| formula | symmetry | functional | theoretical density [g/cc] | energy above the convex hull of competing phases [meV/atom] | atomization energy per atom [eV atom⁻¹] | DOS(E_F) [per eV per atom] |
|---|---|---|---|---|---|---|
| hexagonal Al₂Zn₂CaGe₂ | P6̄m2 | r2SCAN | 4.28 | 50 | 3.15 | 0.09 |